DFT results

When CaN2 (I4/mmm) is calculated with PBEsol, harmonic, the PBEsol first phonon gap edge ratio (upper/lower, 1 if gapless) is 3.41, the harmonic ZPVE at the GGA-PBEsol level is 70.6 meV per atom and the vibrational contribution to the entropy at T = 298 K from DFT-PBEsol is 63.0 J/(mol K).

We ran PBEsol, quasi-harmonic to first order, at constant pressure on Fe2VAl (Fm-3m) and found that its constant-pressure heat capacity at 300 K calculated with PBEsol is 86.8 J/(mol K).

We ran a learned potential, harmonic, on a structure that the potential relaxed and DFT didn't on orthorhombic YSnGe (Cmcm) (element: Sn) and found that its upper edge divided by lower edge of the lowest-frequency gap in the phonon spectrum computed with a machine-learning force field (1 without a gap) is 1, its ZPE (MLIP) is 24.4 meV per atom, its S_vib (298 K, MLIP) is 115.5 J/(mol K), its tin phonon band centre from a machine-learned interatomic potential is 109 1/cm and its rms displacement of Sn along one axis at 298 K from a machine-learned potential is 0.092 angstrom.

We ran GGA-PBEsol on CSi3 (P3m1) and found that its third-law entropy at 298.15 K is 65.56 J/(mol K).

When NaCl-type CaSe is calculated with GGA-PBEsol, the direction-averaged CLTE at 300 K is 14.64 ×10⁻⁶ K⁻¹, the mode-averaged Grüneisen parameter at T = 300 K is 1.469, the molar heat capacity at constant pressure and 300 K is 48.48 J/(mol K) and the third-law entropy at 298.15 K is 69.88 J/(mol K). Experimentally, CaSe (Fm-3m) has a heat capacity of 48.1 J/(mol K) (B1, 298.15 K) and a standard entropy of 67 J/(mol K) (single crystal, 298 K).

We ran a learned potential, quasi-harmonic to first order, at constant pressure, on a structure that the potential relaxed and DFT didn't on W3Pt (P21/m) and found that its heat capacity at constant pressure at 300 K by a learned potential is 96.0 J/(mol K).

When RbRh2P2 (I4/mmm) (element: Rh) is calculated with r2SCAN, harmonic, the band-edge frequency ratio f_upper/f_lower of the first phononic bandgap calculated with r2SCAN (1 if no gap exists) is 1.33, the zero-point energy (ZPE) calculated with r2SCAN is 38.8 meV per atom, the r²SCAN-calculated S_vib at 298 K is 153.5 J/(mol K), the Rh phonon band center from r2SCAN is 183 1/cm, the rhodium mean force constant ⟨F⟩ calculated with r2SCAN is 250 N/m and the square root of the one-axis MSD of rhodium atoms at 0 K calculated with the r²SCAN functional is 0.0348 angstrom.

When trigonal TlCu3Se2 (P-3m1) (element: Cu) is calculated with PET-OMAD, harmonic (on a structure that the potential relaxed and DFT didn't), the upper edge divided by lower edge of the lowest-frequency gap in the phonon spectrum computed with a machine-learning force field (1 without a gap) is 1.06, the ZPE (MLIP) is 22.6 meV per atom, the S_vib (298 K, MLIP) is 276.0 J/(mol K), the MLIP harmonic CV(298 K) is 143.4 J/(mol K), the copper phonon band centre from a machine-learned interatomic potential is 135 1/cm and the rms displacement of Cu along one axis at 298 K from a machine-learned potential is 0.163 angstrom.